Calculated properties

* La₂FeAuN (P4/mmm): r²SCAN mean Bader basin volume (La) 21.7 Å³, mean Bader basin volume (Fe) 17.0 Å³, mean Bader basin volume (Au) 31.1 Å³, mean Bader basin volume (N) 13.0 Å³
* C₄H₁₂FeN₁₀S₄ (P1̄): r²SCAN+rVV10 mean Bader basin volume (Fe) 8.6 Å³, mean Bader basin volume (C) 8.6 Å³, mean Bader basin volume (N) 13.2 Å³, mean Bader basin volume (H) 3.3 Å³, mean Bader basin volume (S) 28.1 Å³
* YbB₂O₄ (Pbcn): r²SCAN mean Bader basin volume (Yb) 14.8 Å³, mean Bader basin volume (B) 1.6 Å³, mean Bader basin volume (O) 15.0 Å³
* TiCu₆Zn₆ (Immm): r²SCAN mean Bader basin volume (Ti) 12.3 Å³, mean Bader basin volume (Cu) 12.8 Å³, mean Bader basin volume (Zn) 13.9 Å³
* RbSH·H2O (Cmc21): r²SCAN+rVV10 mean Bader basin volume (Rb) 28.6 Å³, mean Bader basin volume (O) 21.5 Å³, mean Bader basin volume (H) 3.4 Å³, mean Bader basin volume (S) 34.3 Å³
* monoclinic copper(II) niobate: r²SCAN mean Bader basin volume (Cu) 9.1 Å³, mean Bader basin volume (Nb) 9.3 Å³, mean Bader basin volume (O) 12.5 Å³
* Ir₄PdAl₅ (P4/mmm): r²SCAN mean Bader basin volume (Ir) 23.1 Å³, mean Bader basin volume (Pd) 20.9 Å³, mean Bader basin volume (Al) 4.6 Å³
* Mg₂ZnGa (P2₁/m): r²SCAN mean Bader basin volume (Mg) 7.1 Å³, mean Bader basin volume (Zn) 28.1 Å³, mean Bader basin volume (Ga) 31.3 Å³
* FrCu(SO₄)₂ (P1̄): r²SCAN mean Bader basin volume (Fr) 40.8 Å³, mean Bader basin volume (Cu) 9.8 Å³, mean Bader basin volume (S) 3.7 Å³, mean Bader basin volume (O) 15.9 Å³
* Ti₅VCo₆ (Immm): r²SCAN mean Bader basin volume (Ti) 9.7 Å³, mean Bader basin volume (V) 11.3 Å³, mean Bader basin volume (Co) 16.2 Å³
* SrPtS3 (Pnma): r²SCAN mean Bader basin volume (Sr) 17.8 Å³, mean Bader basin volume (Pt) 16.2 Å³, mean Bader basin volume (S) 23.2 Å³
* Mg₅Ni₄Ag (P4/mmm): r²SCAN mean Bader basin volume (Mg) 5.5 Å³, mean Bader basin volume (Ni) 22.9 Å³, mean Bader basin volume (Ag) 26.7 Å³
* Pd₆As₂Se (C2/m): r²SCAN mean Bader basin volume (Pd) 16.2 Å³, mean Bader basin volume (As) 14.7 Å³, mean Bader basin volume (Se) 20.1 Å³
* Ti₃VN₄ (Cmmm): r²SCAN mean Bader basin volume (Ti) 7.6 Å³, mean Bader basin volume (V) 8.1 Å³, mean Bader basin volume (N) 11.1 Å³
* C₁₁H₁₇N₅S₂ (P1̄): r²SCAN+rVV10 mean Bader basin volume (C) 8.9 Å³, mean Bader basin volume (H) 6.5 Å³, mean Bader basin volume (N) 14.4 Å³, mean Bader basin volume (S) 25.0 Å³
* ErTiSi (P4/nmm): r²SCAN mean Bader basin volume (Er) 17.6 Å³, mean Bader basin volume (Ti) 13.5 Å³, mean Bader basin volume (Si) 29.1 Å³
* Y₂V₄Si₃C₃ (C2/c): r²SCAN mean Bader basin volume (Y) 13.6 Å³, mean Bader basin volume (V) 9.5 Å³, mean Bader basin volume (Si) 19.3 Å³, mean Bader basin volume (C) 11.9 Å³
* Tl₃PbNi₂F₉ (P3̄m1): r²SCAN+U mean Bader basin volume (Tl) 26.8 Å³, mean Bader basin volume (Pb) 20.3 Å³, mean Bader basin volume (Ni) 8.7 Å³, mean Bader basin volume (F) 13.5 Å³
* Eu₂GaO₃F (P4/nmm): r²SCAN mean Bader basin volume (Eu) 17.8 Å³, mean Bader basin volume (Ga) 7.2 Å³, mean Bader basin volume (O) 12.6 Å³, mean Bader basin volume (F) 14.8 Å³
* CaMg₆Ni₆ (Immm): r²SCAN mean Bader basin volume (Ca) 13.8 Å³, mean Bader basin volume (Mg) 7.0 Å³, mean Bader basin volume (Ni) 24.0 Å³
* C15 SrIr₂: r²SCAN mean Bader basin volume (Sr) 15.7 Å³, mean Bader basin volume (Ir) 20.7 Å³
* BeGa₂S₄ (I4̄): r²SCAN mean Bader basin volume (Be) 2.1 Å³, mean Bader basin volume (Ga) 12.3 Å³, mean Bader basin volume (S) 26.9 Å³
* Y₄Al₂S (C2/m): r²SCAN mean Bader basin volume (Y) 20.3 Å³, mean Bader basin volume (Al) 35.5 Å³, mean Bader basin volume (S) 26.5 Å³
* CuAu₆Ge (I4/mmm): r²SCAN mean Bader basin volume (Cu) 11.3 Å³, mean Bader basin volume (Au) 18.1 Å³, mean Bader basin volume (Ge) 14.0 Å³